Computed values

According to DFT-HSE06, a pair made of Mg on the Hf site and Sn on the Hf site in baddeleyite-type HfO2 (remark: the host may rearrange around Mg_Hf–Sn_Hf(+2); the host may rearrange around Mg_Hf(+1)) has a pairing energy for Mg_Hf^{+} + Sn_Hf^{+} -> (Mg_Hf-Sn_Hf)^{2+} (energy released on pairing) of 0.31 eV.